First-principles data

Calculations on the calcium yttrium cobalt phosphide CaY3Co8P8 [P4/mmm] with DFT-r2SCAN yield a volume of 13.8 Å³ per atom.
With LAK, we obtain for the Mg-Nb-Os-Ga compound MgNbOsGa [F-43m] a volume of 15.9 Å³ per atom.
Calculations on LaGeO2(PO4) [P-421m] with r²SCAN+rVV10 yield a volume of 12.8 Å³ per atom.
With MACE-MPA-0 (machine-learned potential), we obtain for Mn2Fe3Pt3 [R3m] a volume of 13.8 Å³ per atom.